First-principles data

CoFe₂Mn (Pmm2, orthorhombic)
functional: DFT (r2SCAN)
unit cell volume (Z = 2): 97.28 Å³

Cu₃V (Fm3̄m, cubic)
functional: BLYP
unit cell volume: 208.5 Å³
number of formula units Z: 4

WC-type hafnium nitride
functional: PET-MAD-S 1.6 (machine-learned potential)
unit cell volume (2 atoms): 23.52 Å³

LaPt₃Rh₂ (P6/mmm, hexagonal)
functional: DFT (r2SCAN)
unit cell volume: 108.4 Å³
number of atoms in the cell: 6